First-principles data

CuTaF8 in P21
functional: r²SCAN+rVV10
cell volume V: 257.8 Å³
number of atoms in the cell: 20

nickel oxide hydroxide (NiO(OH)) in Cmc21
functional: HSE
cell volume V: 131.2 Å³
number of atoms in the cell: 16

NbNi in P4/mmm
functional: PET-OMat-S (machine-learned potential)
cell volume V: 28.73 Å³
number of formula units Z: 1

NbSn2S6 in C2/m
functional: rev-vdW-DF2
cell volume V: 398.8 Å³
number of formula units Z: 2